Calculated properties

We ran EV93 on ordered CuIn0.5Al0.5O2 (space group C2/m) and found that its mean high-frequency relative permittivity is 5.178 and its directionally averaged long-wavelength refractive index is 2.276. When interstitial Sr in Sr3Sc2O6 (space group I4/mmm) (in the growth that favours it most) is calculated with r2SCAN with HSE06 band edges (remark: further charges may be stable), the ΔEf(q = +2) with the Fermi energy at the VBM is -4.36 eV. When conduction electrons in La5B4N9 (space group Pbcm) is calculated with r2SCAN with spin–orbit coupling, the S at carrier concentration 1e+18 cm⁻³ and T = 900 K is -711 μV/K, the S at carrier concentration 1e+19 cm⁻³ and T = 900 K is -514 μV/K, the S at carrier concentration 1e+20 cm⁻³ and T = 900 K is -316 μV/K and the S at carrier concentration 1e+21 cm⁻³ and T = 900 K is -124 μV/K. We ran r2SCAN on BaCdPF (space group P4/nmm) and found that its hole effective mass in the ab plane is 0.42 m₀.